r2SCAN+rVV10 with HSE06 band edges predicts that Mg at the In position in tetragonal In₃AgP₂Te₂ (No. 115) (site 1d at 0 0 0.5) has a transition level above valence band (0/-1) of 0.05 eV and a transition level below conduction band (0/-1) of 0.68 eV. r²SCAN gives tetragonal TaTi₂Sb (No. 123) an elastic constant (C11) of 219 GPa, an elastic constant (C12) of 114 GPa, an elastic constant (C13) of 85.8 GPa, an elastic constant (C33) of 292 GPa, an elastic constant (C44) of 85.3 GPa and an elastic constant (C66) of 87.6 GPa.